First-principles data

## SrY2O4 (Cmcm), T = 300 K
r²SCAN results
intragranular κ_lat along the a axis (grain size 100 nm): 8.9 W/(m·K)
intragranular κ_lat along the b axis (grain size 100 nm): 4.7 W/(m·K)
lattice thermal conductivity along the c axis within a single 100 nm grain: 3.8 W/(m·K)

## (01-1) CuNiF5 surface (P-1), top layer F, then F and CuNiF
r²SCAN results
specific surface energy: 0.61 J/m²